Computed values

In6N4PAs (P3m1, no. 156); r2SCAN+D4; conventional cell volume (Z = 1) 224.7 Å³
Bi2Sn2Te5 (P-3m1, no. 164); r2SCAN+rVV10; unit cell volume 301.9 Å³; number of formula units Z 1; volume per atom 33.54 Å³
Hf2Ta2C3N (Pmmm, no. 47); HSE06; cell volume 92.57 Å³; number of formula units Z 1
TiMo3Si2 (Fmm2, no. 42); HSE06; cell volume V 345.6 Å³; number of formula units Z 4
BaZnSi3 (I4mm, no. 107); HSE06; volume of the unit cell (Z = 2) 205.5 Å³
Cd3Sn3SSe5 (P3m1); SevenNet-l3i5+D3(BJ) (machine-learned potential); unit cell volume 381.8 Å³; number of formula units Z 1
K2AgI2Br (Immm); r²SCAN; volume of the conventional unit cell 440.3 Å³; number of formula units Z 2; volume per atom 36.70 Å³
LaNi (R-3m); r²SCAN; volume of the unit cell (hexagonal axes) 314.7 Å³; number of formula units Z 6